Computed values

monoclinic Cd3AsI2Br (Pm) (T/K = 300) was studied in r2SCAN+rVV10, where its phononic part of the thermal conductivity equals 0.43 W m-1 K-1, its lattice thermal conductivity without isotope scattering equals 0.43 W m-1 K-1, its phonon thermal conductivity κph in grains of size 100 nm equals 0.36 W m-1 K-1, its phonon thermal diffusivity Dph equals 0.38 mm²/s, its constant-volume heat capacity equals 1.13 MJ/(m³ K) and its heat-capacity-weighted anharmonic linewidth (% of frequency) equals 6.3. orthorhombic ordered Mg0.5Zn0.5F2 (Pnc2) (T/K = 300) was studied in DFT (r2SCAN), where its median free path of the heat carriers equals 23 nm, its median phonon group velocity (heat-carrying modes) equals 3.0 km s⁻¹ and its median phonon lifetime (heat-carrying modes) equals 6.7 ps. monoclinic gold vanadium telluride (AuVTe4) (C2/m) was studied in hybrid DFT (HSE06), where its calculated E_gap equals 0.00 eV. Within r2SCAN with HSE06 band edges, nitrogen replacing sulfur (N_S) in triclinic Ag10Si3S11 (P-1) (most favourable growth environment for this defect, position 2i, (x, y, z) = (0.48, 0.4, 0.43)) is found to have a ΔEf(q = 0) with the Fermi energy at the VBM of 2.20 eV and a ΔEf(q = -1) with the Fermi energy at the VBM of 2.25 eV.